DFT results

When the scandium bismuth indium oxide ScBiIn₂O₆ (P3̄m1) is calculated with MACE-MPA-0 (machine-learned potential), the volume of the unit cell is 144.7 Å³, the number of atoms in the cell is 10 and the volume per atom is 14.47 Å³.
When In2PAs (P3m1) is calculated with DFT (PBEsol), the volume of the unit cell is 107.1 Å³ and the number of formula units Z is 1.
When Mg₄Au₅In intermetallic (P4/mmm) is calculated with r2SCAN meta-GGA, the cell volume is 180.3 Å³ and the number of atoms in the cell is 10.
We ran r2SCAN meta-GGA on Sr₃IrIn₃ intermetallic (C2/m) and found that its unit cell volume (28 atoms) is 861.6 Å³.
When the potassium nickel bromide K₂NiBr₄ (I4/mmm) is calculated with r2SCAN meta-GGA, the cell volume is 428.2 Å³, the number of formula units Z is 2 and the volume per atom is 30.59 Å³.
When the strontium chromium rhenium oxide SrCrReO₆ (P312) is calculated with r2SCAN meta-GGA, the volume of the conventional unit cell (9 atoms) is 121.1 Å³.
We ran r2SCAN meta-GGA on TiV2Pd8 (C2/m) and found that its unit cell volume (22 atoms) is 323.6 Å³.
We ran r2SCAN+U on NaMnBrCl₂ (Cmcm) and found that its cell volume V is 464.4 Å³ and its number of formula units Z is 4.
We ran DFT (PBE) on the potassium rubidium sulfide K₅RbS₆ (Amm2) and found that its unit cell volume (Z = 2) is 772.8 Å³.
When Gd₃Se₂F₄ (I4/mmm) is calculated with DFT (PBEsol), the unit cell volume is 308.1 Å³ and the number of atoms in the cell is 18.
We ran r2SCAN meta-GGA on Th6Mn23 (Fm-3m) and found that its unit cell volume (Z = 4) is 2126 Å³.
When the tantalum niobium silicide Ta₅NbSi₄ (P4/m) is calculated with PET-OMat-S (machine-learned potential), the conventional cell volume is 159.1 Å³ and the number of formula units Z is 1.
We ran DFT (PBEsol) on the barium strontium titanium oxide Ba₂SrTi₃O₉ (Cmmm) and found that its unit cell volume is 368.9 Å³ and its number of formula units Z is 2.
When the titanium rhodium boride Ti₂Rh₆B (P4/mmm) is calculated with r2SCAN meta-GGA, the cell volume V (9 atoms) is 121.5 Å³.
When C₆Cl₂N₄S₂ (P2₁/c) is calculated with HSE06+D3, the cell volume is 454.7 Å³ and the number of atoms in the cell is 28.
We ran DFT (PBEsol) on VCoNi2 (P4/mmm) and found that its unit cell volume is 42.58 Å³ and its number of atoms in the cell is 4.
We ran r2SCAN+rVV10 on Ba2BiUS6 (C2/m) and found that its unit cell volume is 557.8 Å³ and its number of formula units Z is 2.
When B19 VPt (Pmma) is calculated with DFT (PBEsol), the conventional cell volume (Z = 2) is 55.14 Å³.
We ran rVV10 on HfSnS2Te2 (P-3m1) and found that its conventional cell volume is 162.4 Å³ and its number of atoms in the cell is 6.
We ran DFT (PBE) on Ca6LuPt3 (P63mc) and found that its volume of the unit cell is 573.2 Å³, its number of formula units Z is 2 and its volume per atom is 28.66 Å³.
We ran DFT-LDA on B2 RuZr (Pm-3m) and found that its cell volume V (Z = 1) is 32.84 Å³.
When Ga₂Al₂As₃Bi (Pm) is calculated with DFT (PBE), the unit-cell volume is 207.5 Å³ and the number of atoms in the cell is 8.
We ran r2SCAN meta-GGA on elpasolite-type K2NaGaF6 (Fm-3m) and found that its unit cell volume is 554.4 Å³, its number of atoms in the cell is 40 and its volume per atom is 13.86 Å³.
We ran r2SCAN meta-GGA on Ru3Rh (Pmmn) and found that its cell volume is 108.2 Å³ and its number of atoms in the cell is 8.